Calculated properties

r2SCAN gives orthorhombic BaLa3As3S (Cmcm, orthorhombic) a theoretical E_gap of 0.1 eV.
LDA predicts that Hf substituting for Sc in Y4ScAs5 (I4/m) (1 in 4) has a DOS within ~0.4 eV of EF of 0.142 states/eV per atom.
r2SCAN predicts that double perovskite Ca2InSbO6 has a shear modulus μ of 80 GPa and a Young's modulus of elasticity of 204 GPa.
HSE06 + SOC gives electrons in Al2SiTe (I-42d) a maximum PF/τ at 900 K with a Seebeck coefficient of at least 100 μV/K in magnitude of 49 ×10¹⁰ W/(m K² s).
r2SCAN+rVV10 predicts that 29.9Al2O3–49.4SiO2–20.8HfO2 glass (mol%) (remark: a learned potential made the glass; this method failed its lab check; its conductivities tend to be low) has a κAF at 300 K of 0.878 W/mK and a thermal diffusivity D at T = 300 K of 0.410 mm²/s.
r2SCAN and PBEsol+U predicts that rhombohedral Cr4Se3S3 (R3, rhombohedral) (remark: signs depend on the cell's orientation) has a piezoelectric constant e11 of 0.07 C/m2, a piezoelectric constant e14 of 0.06 C/m2, a piezoelectric constant e15 of 0.00 C/m2, a piezoelectric constant e22 of -0.04 C/m2, a piezoelectric constant e31 of 0.07 C/m2 and a piezoelectric constant e33 of -0.06 C/m2.
r2SCAN+U gives Mn3O5F (P-1) a compression modulus of 204 GPa.
r2SCAN + SOC gives monoclinic Sr7Ir4O15 (P21, monoclinic) a SOC-induced valence-band spin splitting of 21 meV, a spin-splitting parameter α of the valence band of 0.14 eV Å, a SOC-induced conduction-band spin splitting of 3 meV and a CB spin-splitting coefficient α of 0.08 eV Å.
r2SCAN predicts that tetragonal Sr2Fe2OS2F2 (I4/mmm, tetragonal) has a root mean square atomic displacement (S, ∥ c, 298 K) of 0.087 Å, an rms displacement of S perpendicular to c at 298 K of 0.093 Å, a root mean square atomic displacement (F, ∥ c, 298 K) of 0.104 Å and an rms displacement of F perpendicular to c at 298 K of 0.094 Å.
PBEsol gives orthorhombic Mg2Ni4AsP3 (Amm2, orthorhombic) (sheared by +1.8% between the [100] and [001] axes) a DOS within ~0.2 eV of EF of 0.427 states/eV per atom, an E(ε) − E(0) of 0.423 meV/atom and a shear stress of 0.560 GPa.
r2SCAN predicts that Y4Ir2Ag (R-3m) has a mean atomic volume of 23 A^3/atom.
r2SCAN gives monoclinic ZrSiSb2 (Pm, monoclinic) an average Bader volume per Zr atom of 15.3 Å^3, an average Bader volume per Si atom of 18.7 Å^3 and an average Bader volume per Sb atom of 27.9 Å^3.